Computed values

tetragonal Fr2V3O8 [P4bm, tetragonal] by r²SCAN+U -> V_zz(Fr) 11.5 ×10²¹ V/m², asymmetry parameter of the electric field gradient at Fr 0.53
Fd-3m C(100) on a R-3 MgTiO3(10-14) substrate, coincidence cell 2 by r²SCAN+rVV10 -> work of separation 1.38 J m⁻², minimum atom–atom distance between film and substrate 1.39 Å, interface dipole (ID) 1.20 eV
ZnAl2O4 spinel, N-for-O substitution (N_O) by HSE06 -> (+/2+) thermodynamic transition level above the valence band edge 0.87 eV, (+/2+) thermodynamic transition level below the conduction band edge 5.11 eV, (0/+) thermodynamic transition level above the valence band edge 1.09 eV, donor ionization energy (0/+) 4.90 eV, acceptor ionization energy (-/0) 2.16 eV, (-/0) thermodynamic transition level below the conduction band edge 3.82 eV
monoclinic Tl2Hg3S4 [C2/c, monoclinic] by r²SCAN+rVV10 shifted to the HSE06 gap -> computed E_onset − E_g 0.14 eV, direct absorption onset at α = 10 μm⁻¹ 2.72 eV, α at 589 nm (direct transitions only) 0.00 per μm, photovoltaic efficiency limit of a 0.5 μm film from direct optical transitions 12.7 %
K3H2Br3 [C2/m] by r²SCAN+rVV10 -> average Bader charge of K 0.84 e, average Bader charge of H -0.01 e, average Bader charge of Br -0.84 e
cubic Li3TlTiS4 [P-43m, cubic], Co-for-Li substitution (Co_Li) by r²SCAN+rVV10 with HSE06 band edges (remark: further charges may be stable) -> no-phonon line energy for hole trapping by the defect in charge state 0 1.88 eV, d_FC (hole capture, initial charge state 0) 0.28 eV, average phonon energy for hole capture in charge state 0 43 meV, lower-bound Huang-Rhys factor for capture of a hole by the defect with charge 0 6.5, classical energy barrier for hole capture by multiphonon emission at charge 0 2.26 eV, PL peak position for radiative hole capture by the 0 charge state 1.60 eV
orthorhombic Ti5VCo6 [Immm, orthorhombic] by r2SCAN (remark: metallic, and in good metals electrons carry most of the heat) -> B/G 1.91, v_l 6.47 km s⁻¹, transverse speed of sound 3.59 km s⁻¹, Debye velocity 4.00 km s⁻¹, Debye temperature 505 K, minimum lattice thermal conductivity 1.4 W/m·K
hexagonal Si(SeO3)2 [P63mc, hexagonal] by HSE06 -> computed direct band gap 5.65 eV
monoclinic GeBO3 [Cm, monoclinic] by r2SCAN -> compression modulus 23 GPa
orthorhombic MgVO3 [Pnma, orthorhombic] by r²SCAN+U -> minimum optical phonon frequency at q = 0 21 cm⁻¹
trigonal Hf2PtS5Se [P3m1, trigonal], +2% axial strain along [1-100] at fixed cross-section by PET-MAD-S 1.6+D3(BJ) (machine-learned potential) -> lowest zone-centre optic mode frequency (negative when imaginary) 20.01 cm⁻¹
P63/mmc InSe(0001)/Fm-3m GeTe(111) junction by r²SCAN+rVV10 with HSE06 band edges -> valence band discontinuity ΔE_v (positive if higher in the film) -1.17 eV, conduction band discontinuity ΔE_c (positive if higher in the film) -0.33 eV
tetragonal ordered Sr0.5Ca0.5Si2(100) slab [I-4m2, tetragonal], 10.8 Å thick layer by v2-sregTM (remark: doubtful) -> near-Fermi-level density of states (DOS, window half-width ≈ 0.2 eV) 0.388 states/eV per atom
triclinic Tl2Mn(H2P2O7)2·2H2O [P-1, triclinic] by r²SCAN+U -> vibrational free energy F_vib at T = 50 K 140 meV/atom, vibrational free energy F_vib at T = 100 K 138 meV/atom, vibrational free energy F_vib at T = 200 K 128 meV/atom, vibrational free energy F_vib at T = 298 K 112 meV/atom, vibrational free energy F_vib at T = 600 K 37 meV/atom, vibrational free energy F_vib at T = 1000 K -107 meV/atom
P3221 SiO2(10-10) on a P63mc AlN(11-20) substrate by r²SCAN+rVV10 -> minimum atom–atom distance between film and substrate 1.74 Å
tetragonal MnFeSi2 [P4/mmm, tetragonal] by r2SCAN (remark: metallic, and in good metals electrons carry most of the heat) -> B/G 2.13, v_l 7.83 km s⁻¹, transverse speed of sound 4.21 km s⁻¹, Debye velocity 4.70 km s⁻¹, Debye temperature 641 K, minimum lattice thermal conductivity 1.9 W/m·K